Calculated properties

## Cs2EuMgSb2 in P-4m2, no. 115
r2SCAN+rVV10 results
calculated direct band gap: 0.31 eV
calculated band gap with SOC: 0.09 eV

## SrRuO4 in I41/amd, no. 141
DFT-HSE06 results
calculated direct band gap: 2.64 eV

## Ba4TiRe2O12 in R-3m
DFT-HSE06 results
calculated direct band gap: 0.90 eV

## NiMn2O6 in C2/m
DFT-HSE06 results
calculated direct band gap: 2.92 eV